| crystal | space group | theory | result |
|---|---|---|---|
| Rh2CuIn | Fm-3m | r2SCAN | In 5p electron count per atom (filled states) 2.1; band center ε_5p − E_F of occupied In states -3.40 eV |
| Ac2MnInO6 | C2/m | r2SCAN+U | Ac 6d electron count per atom (filled states) 1.1; mean energy of the filled actinium 6d states measured from the valence band edge -3.74 eV; Ac 5f electron count per atom (filled states) 0.4; mean energy of the filled actinium 5f states measured from the valence band edge -3.45 eV; O 2p electron count per atom (filled states) 4.9; mean energy of the filled oxygen 2p states measured from the valence band edge -3.29 eV |